According to GGA-PBEsol, ZnBe2N2 (P63mc) has a cell volume V (Z = 2) of 81.40 Å³.